First-principles data

| formula | space group | method | remark | result |
|---|---|---|---|---|
| rhombohedral CaCrF6 | R-3, #148 | HSE06 | doubtful: it relaxed to a cell whose proportions differ from the given one's by over 8% | volume of the conventional unit cell (hexagonal axes) 394.3 Å³; number of atoms in the cell 24 |
| CdI2-type SnSe2 | - | BEEF-vdW | - | volume of the conventional unit cell 89.16 Å³; number of atoms in the cell 3 |
| tetragonal zircon BiVO4 | I41/amd | PET-OMat-S (machine-learned potential) | - | unit cell volume 356.6 Å³; number of formula units Z 4 |
| tetragonal Sc5SnSe4 | I4/m, #87 | PET-OMAD-S (machine-learned potential) | - | unit cell volume (20 atoms) 414.5 Å³ |
| rhombohedral K2BiTaO6 | R-3m, #166 | r2SCAN | - | volume of the unit cell (hexagonal axes, Z = 6) 810.6 Å³; volume per atom 13.51 Å³ |
| rhombohedral NbMoN2 | R-3m, #166 | PBEsol | - | cell volume (hexagonal axes, 12 atoms) 122.3 Å³ |
| cubic AlNb3N4 | Pm-3m, #221 | PBEsol | - | unit-cell volume 81.84 Å³; number of atoms in the cell 8; volume per atom 10.23 Å³ |
| Cu2HgGeTe4 | I-42m | HSE06+D3 | - | cell volume 437.0 Å³; number of formula units Z 2 |
| monoclinic SrScZrAs3 | P21/m, #11 | r2SCAN | - | cell volume V (12 atoms) 282.1 Å³ |
| cubic Ta7Fe | Im-3m, #229 | EAM (force field) | - | volume of the conventional unit cell (16 atoms) 272.1 Å³; volume per atom 17.00 Å³ |
| tetragonal La2FeAlO6 | P4/mmm, #123 | r2SCAN | - | unit cell volume (Z = 1) 114.6 Å³ |
| LiTlSb2 | Pmmm | r2SCAN+rVV10 | - | unit cell volume 105.5 Å³; number of atoms in the cell 4 |
| GeCl3F3Si | C2/m | HSE06+D3 | - | conventional cell volume (32 atoms) 802.8 Å³ |
| trigonal W2Ru7Pt | P3m1, #156 | PBEsol | - | cell volume V (Z = 1) 139.8 Å³; volume per atom 13.98 Å³ |
| tetragonal TiNbCu3Al3 | P4mm, #99 | BEEF-vdW | - | unit-cell volume (8 atoms) 119.5 Å³ |
| hexagonal TiMoSiC | P63mc, #186 | MACE-MPA-0 (machine-learned potential) | - | cell volume V 102.2 Å³; number of atoms in the cell 8; volume per atom 12.77 Å³ |